First-principles data

Formula & Space group & Case & Functional & Result \\
\hline
CaSnF6 & Fm-3m & - & PBEsol & calculated smallest direct gap 5.563 eV \\
monoclinic SrH₃BO₄ & Cc, No. 9 & - & HSE06 & calculated band gap 7.10 eV \\
Ba2Sr48Zn21 & P2/m & - & r2SCAN & calculated band gap 0.00 eV \\
trigonal HfSeS & P3m1, No. 156 & temperature: 300 & Boltzmann equation in PET-OMAD (on a structure that the potential relaxed and DFT didn't) & free path beyond which half of the heat is carried at 300 K by the Boltzmann equation in a learned potential 50.1 nm \\